Simulation summary

PET-OMat-S (machine-learned potential) run on ScNi2Se3F (P-6m2) finished: unit-cell volume (7 atoms) = 119.3 Å³, volume per atom = 17.04 Å³
LDA run on NbNH (Pmn2_1) finished: unit cell volume = 54.55 Å³, number of formula units Z = 2, volume per atom = 9.092 Å³
r²SCAN run on LaZr3N5 (R3) finished: unit cell volume (hexagonal axes, 81 atoms) = 1058 Å³
GGA-PBEsol run on V6Mo3ZnW2 (Immm) finished: volume of the unit cell = 335.2 Å³, number of atoms in the cell = 24
r2SCAN+U run on ZnV2O4 (Cm) finished: volume of the conventional unit cell (Z = 4) = 299.9 Å³, volume per atom = 10.71 Å³
r²SCAN run on MgLiCuGeSTe3 (P1) finished: cell volume V = 214.4 Å³, number of formula units Z = 1
GGA-PBEsol run on Hf4CN2 (P-1) finished: conventional cell volume = 93.20 Å³, number of formula units Z = 1
rev-vdW-DF2 run on CrVCl6 (R3) finished: cell volume (hexagonal axes, 24 atoms) = 522.6 Å³
GGA-PBEsol run on PtSbTe (Pmn2_1) finished: unit cell volume (Z = 2) = 147.1 Å³, volume per atom = 24.51 Å³
r²SCAN run on TlSrVO5 (C2/c) finished: conventional cell volume (Z = 4) = 472.0 Å³, volume per atom = 14.75 Å³
GGA-PBEsol run on InGa4As5 (I-4m2) finished: volume of the unit cell (20 atoms) = 474.3 Å³, volume per atom = 23.71 Å³
GGA-PBEsol run on Li2UF8 (I4/mmm) finished: cell volume V (Z = 2) = 273.1 Å³, volume per atom = 12.41 Å³
r²SCAN run on W3Nb (Pm-3n) finished: volume of the unit cell (8 atoms) = 133.5 Å³
r2SCAN+U run on Mg2Ni2Ta2O9 (P-3c1) finished: volume of the unit cell = 319.8 Å³, number of formula units Z = 2
r²SCAN run on Ba3Nb8O21 (P63/mcm) finished: unit-cell volume (64 atoms) = 886.4 Å³
HSE06 run on HfSn3Zr4N2 (Fmmm) finished: unit cell volume (40 atoms) = 772.4 Å³
PET-OMat-S (machine-learned potential) run on WMoSi4 (Cmmm) finished: unit cell volume = 163.5 Å³, number of atoms in the cell = 12
optB88-vdW run on CrFe2Pd2 (I4/mmm) (remark: doubtful) finished: volume of the unit cell (10 atoms) = 130.2 Å³
GGA-PBEsol run on Fe2CoNi (Pmm2) finished: unit cell volume (12 atoms) = 128.7 Å³
PET-OMat-S (machine-learned potential) run on Ti3Cu (Pm-3m) finished: unit cell volume (4 atoms) = 62.73 Å³
r2SCAN+rVV10 run on gamma-zinc dichloride finished: unit-cell volume (6 atoms) = 141.4 Å³, volume per atom = 23.57 Å³
HSEsol run on Ba3Bi2Si3O12 (P2_1/m) finished: cell volume V = 617.2 Å³, number of atoms in the cell = 40, volume per atom = 15.43 Å³
r²SCAN run on Lu2CBi (P6_3/mmc) finished: unit cell volume (Z = 2) = 167.1 Å³, volume per atom = 20.89 Å³
PET-OMat-S (machine-learned potential) run on AgCrSe2 (silver chromium diselenide) (R3m) finished: conventional cell volume (hexagonal axes) = 258.7 Å³, number of formula units Z = 3, volume per atom = 21.56 Å³